{"compound": "Zr2NbCN2", "space_group": "P3m1", "method": "PET-OMat-S (machine-learned potential)", "unit cell volume (6 atoms) [Å³]": 71.88, "volume per atom [Å³]": 11.98}
{"compound": "FeF4", "space_group": "P21/c", "method": "DFT-HSE06", "volume of the conventional unit cell [Å³]": 145.8, "number of atoms in the cell": 10, "volume per atom [Å³]": 14.58}
{"compound": "SnAg3Te3", "space_group": "R-3", "method": "r²SCAN+rVV10", "unit cell volume (hexagonal axes, Z = 6) [Å³]": 1287, "volume per atom [Å³]": 30.64}
{"compound": "Yb2O3", "space_group": "Ia-3", "method": "DFT-r2SCAN", "cell volume V (80 atoms) [Å³]": 1127, "volume per atom [Å³]": 14.09}
{"compound": "Au6Ta7", "space_group": "R-3m", "method": "EAM (force field)", "cell volume V (hexagonal axes, Z = 3) [Å³]": 725.6}
{"compound": "LaLi6As3", "space_group": "P31m", "method": "DFT-r2SCAN", "volume of the conventional unit cell (20 atoms) [Å³]": 361.2}
{"compound": "NiLuRbS3", "space_group": "P21/m", "method": "r²SCAN+rVV10", "cell volume V (12 atoms) [Å³]": 296.8}
{"compound": "BiPbO2F", "space_group": "P2221", "method": "DFT-PBEsol", "unit cell volume (10 atoms) [Å³]": 190.3}
{"compound": "TaIrAl", "space_group": "I4mm", "method": "WC", "cell volume (Z = 2) [Å³]": 90.68}
{"compound": "beta-MgPd3", "space_group": "Pm-3m", "method": "DFT-r2SCAN", "volume of the unit cell [Å³]": 60.76, "number of atoms in the cell": 4, "volume per atom [Å³]": 15.19}
{"compound": "ZnMnSr2O2Se2", "space_group": "Cm", "method": "r²SCANh", "volume of the unit cell [Å³]": 336.4, "number of formula units Z": 2}
{"compound": "rock-salt GaAs", "method": "PBE+D3(BJ)", "unit cell volume [Å³]": 151.1, "number of atoms in the cell": 8}
{"compound": "Al6TiNi3Pt2", "space_group": "Amm2", "method": "DFT-PBEsol", "unit-cell volume [Å³]": 321.7, "number of formula units Z": 2}
{"compound": "RhPtO4", "space_group": "Pmmm", "method": "SevenNet-0 (machine-learned potential)", "unit cell volume (12 atoms) [Å³]": 133.9}
{"compound": "Tm2S3", "space_group": "Ia-3", "method": "HSEsol", "unit cell volume [Å³]": 1898, "number of formula units Z": 16}
{"compound": "Al23B50", "space_group": "P-1", "method": "DFT-r2SCAN", "cell volume V [Å³]": 624.2, "number of formula units Z": 1}
{"compound": "GaBa2Se", "space_group": "Cmcm", "method": "DFT-r2SCAN", "unit cell volume [Å³]": 594.7, "number of atoms in the cell": 16}
{"compound": "HgLaI3Br2", "space_group": "Pm", "method": "r²SCAN+rVV10", "cell volume V [Å³]": 555.0, "number of atoms in the cell": 14, "volume per atom [Å³]": 39.64}
{"compound": "rock-salt TiC", "space_group": "Fm-3m", "method": "PET-MAD-S 1.6 (machine-learned potential)", "volume of the conventional unit cell (Z = 4) [Å³]": 82.01}
{"compound": "Ga6NP5", "space_group": "P3m1", "method": "DFT-PBEsol", "cell volume V [Å³]": 223.4, "number of formula units Z": 1}
{"compound": "TlAgZnSiS4", "space_group": "I-4", "method": "r²SCAN+rVV10", "unit-cell volume (16 atoms) [Å³]": 346.7}
{"compound": "Ga2Ni3As", "space_group": "Pnma", "method": "DFT-PBEsol", "unit cell volume [Å³]": 314.9, "number of atoms in the cell": 24}
{"compound": "NiSi2", "space_group": "Fm-3m", "method": "DFT-r2SCAN", "unit cell volume (12 atoms) [Å³]": 157.2}
{"compound": "ordered ScHf3As0.5P1.5", "space_group": "Amm2", "method": "DFT-PBEsol", "unit cell volume [Å³]": 428.5, "number of atoms in the cell": 24}